DFT results

Calculations on CuZrF6·4H2O (P21/c) with r²SCAN+rVV10 shifted to the HSE06 gap yield a refractive index at 589 nm (at 31° from a) of 1.43, a refractive index at 589 nm (along b) of 1.46 and a refractive index at 589 nm (at 17° from c) of 1.47.

With DFT (r2SCAN), we obtain for the (100) surface of SrTi2O5 (Cmcm) (ending in SrTi2O5 over SrTi2O5) a surface energy of 0.96 J/m2.

Calculations on a Ba contact on SiGe(100) with DFT (r2SCAN) yield an interface energy of -0.77 J/m².

Calculations on Hg3O6S (P31, No. 144) with DFT (r2SCAN) yield a bulk modulus of 57 GPa.

With r²SCAN with HSE06 band edges, we obtain for the Be self-interstitial in BeSiP2 (I-42d, No. 122) a zero phonon line (hole capture at charge +1) of 1.20 eV, a relaxation energy (hole capture at charge +1) of 0.47 eV, an emission peak if radiative (hole capture at charge +1) of 0.73 eV and an emission width at 300 K (hole capture at charge +1) of 0.38 eV.

With r²SCAN+rVV10, we obtain for potassium chromium neptunium selenide (K2CrNp2Se6) (C2/m, No. 12) a cohesive energy of 4.34 eV/atom and a density of 5.51 g/cm³.

Calculations on a N-on-Te substitution in wurtzite ZnTe with hybrid DFT (HSE06) yield a transition level above valence band (0/-1) of 0.09 eV and a transition level below conduction band (0/-1) of 2.26 eV.

With DFT (r2SCAN), we obtain for Na6Ge2S7 (C2/c) an energy above hull of 0.0 meV/atom, a cohesive energy of 3.42 eV/atom and a density of 2.44 g/cm³.

Calculations on KSrHgI5 (C2/c) with r²SCAN+rVV10 yield a quadrupole coupling size (Sr) of 30.5 MHz and a highest NQR line (Sr) of 5.06 MHz.

Calculations on the (0 1 1) facet of strontium platinum oxide (SrPtO3) (Cmcm, No. 63) with DFT (r2SCAN) yield a surface energy of 1.48 J/m2.

With DFT (r2SCAN), we obtain for tin carbide (Sn7C) (Pm, No. 6) (remark: without LO-TO splitting) a top optical phonon of 523 cm-1.

Calculations on actinium copper gallium oxide (Ac3Cu2GaO9) (P-3m1, No. 164) with hybrid DFT (HSE06) yield a sizes of the largest moments within atomic spheres (Cu) of 1.02 μB and a sizes of the largest moments within atomic spheres (O) of 0.11 μB.

Calculations on a N-on-Sb substitution in protactinium rhodium antimonide (Pa3Rh3Sb4) (I-43d, No. 220) (Δμ at the growth limit of lowest defect ΔHf) with r²SCAN with HSE06 band edges yield a formation energy with Fermi level at valence band top (charge +2) of 2.58 eV.

Calculations on TaAl (Cmcm) with DFT (r2SCAN) yield an energy of formation of -0.25 eV/atom. Experimentally, TaAl (phase not stated) has a formation enthalpy of -19.2 kcal/mol, or -0.416 eV/atom (298 K).

With BEEF-vdW, we obtain for intermetallic Sc2ZrPt3 (Immm, No. 71) a volume of 19.3 Å³/atom.

With r²SCAN+rVV10 with HSE06 band edges, we obtain for a F-on-Te substitution in tellurantimony (Sb2Te3) (Wyckoff position 3a at (0, 0, 0), chemical potentials most favourable to the defect) a formation energy with Fermi level at valence band top (charge +1) of 0.95 eV.